Calculated properties

At the r²SCAN+U level, UIn2Br4Cl2 (C2/m) shows a magnitude of the Br quadrupole coupling constant of 52.3 MHz, a highest-frequency Br NQR line of 26.5 MHz, a V_zz(Cl) of 4.93 ×10²¹ V/m², a quadrupole asymmetry parameter for chlorine of 0.37, a magnitude of the Cl quadrupole coupling constant of 9.74 MHz and a highest-frequency Cl NQR line of 4.98 MHz.